{"compound": "NaFeSiF7", "space_group": "C2/m, No. 12", "method": "r²SCAN", "ρ [g/cm3]": 2.98, "cohesive energy Ec [eV per atom]": 4.64}
{"compound": "Cs2Se", "space_group": "Fm-3m, No. 225", "method": "GGA-PBE", "ρ [g/cm3]": 3.72, "cohesive energy Ec [eV per atom]": 2.43, "measured": "Cs2Se (phase not stated): density 4.39 g/cm³ (pycnometric), cohesive energy 2.85 eV per atom (heats of formation)"}
{"compound": "TlSbSe2", "space_group": "P-1", "method": "r²SCAN+rVV10", "ρ [g/cm3]": 6.99, "decomposition energy (negative if stable) [meV atom⁻¹]": 7, "cohesive energy Ec [eV per atom]": 3.02}
{"compound": "NiFe2O2F4", "space_group": "C2/m, No. 12", "method": "GGA-PBE", "ρ [g/cm3]": 4.57, "decomposition energy (negative if stable) [meV atom⁻¹]": 119, "cohesive energy Ec [eV per atom]": 4.44}
{"compound": "LiCaAlF6", "space_group": "P-31c", "method": "r²SCAN", "ρ [g/cm3]": 3.00, "decomposition energy (negative if stable) [meV atom⁻¹]": -20, "cohesive energy Ec [eV per atom]": 5.26, "measured": "density 2.94 g/cm³ (colquiriite, measured specific gravity)"}
{"compound": "CaMn2F6", "space_group": "Immm", "method": "r²SCAN", "ρ [g/cm3]": 4.03, "decomposition energy (negative if stable) [meV atom⁻¹]": 34, "cohesive energy Ec [eV per atom]": 4.84}
{"compound": "LaPt3Si2", "space_group": "P6/mmm", "method": "r²SCAN", "ρ [g/cm3]": 12.15, "decomposition energy (negative if stable) [meV atom⁻¹]": 177, "electronic DOS g(EF) [per eV per atom]": 0.82}
{"compound": "Nd2TiNb2O10", "space_group": "P2_1/c, No. 14", "method": "r²SCAN+rVV10", "ρ [g/cm3]": 6.75, "decomposition energy (negative if stable) [meV atom⁻¹]": 72}